Simulation summary

crystal & space group & method & result \\
\hline
ZrTiO4 & I-4m2 & DFT-r2SCAN & unit cell volume (12 atoms) 154.3 Å³; volume per atom 12.86 Å³ \\
TiVC & R3m & DFT-r2SCAN & unit cell volume (hexagonal axes, Z = 3) 108.3 Å³; volume per atom 12.03 Å³ \\